Calculated properties

formula; symmetry; functional; remark; result
Mg4HfGeO8; C2/m; DFT (r2SCAN); -; cell volume (Z = 2) 307.2 Å³
NbSiC2; No. 156; DFT (PBEsol); -; cell volume (16 atoms) 193.5 Å³
MgHfPtZn; P42/mmc; PET-OMat-S (machine-learned potential); -; "cell volume 138.2 Å³; number of atoms in the cell 8"
Y2BiSb3O8Br2; I4mm; DFT (r2SCAN); -; "cell volume 531.4 Å³; number of formula units Z 2"
In5Ti4Zn; No. 123; DFT (PBEsol); -; "cell volume 186.4 Å³; number of atoms in the cell 10; volume per atom 18.64 Å³"
ordered In0.5Al0.5P0.75As0.25; No. 160; GFN1-xTB (tight binding); -; "cell volume (hexagonal axes) 576.7 Å³; number of atoms in the cell 24; volume per atom 24.03 Å³"
SrAgTe2; I4/mmm; r²SCAN+rVV10; -; "cell volume 461.6 Å³; number of atoms in the cell 16"
NbMo2CrO6; R3; r²SCAN+rVV10; doubtful; "cell volume (hexagonal axes) 320.1 Å³; number of formula units Z 3"
Ba2NBr; No. 160; r²SCAN+rVV10; -; "cell volume (hexagonal axes) 341.0 Å³; number of atoms in the cell 12; volume per atom 28.42 Å³"
V3Ag2; I4/mmm; hybrid DFT (HSE06); -; "cell volume (10 atoms) 150.1 Å³; volume per atom 15.01 Å³"
Ni2Li3Si3; No. 224; DFT (PBE); -; "cell volume 184.3 Å³; number of atoms in the cell 16"
HgBaSe2; No. 26; hybrid DFT (HSE06); -; cell volume (Z = 4) 508.6 Å³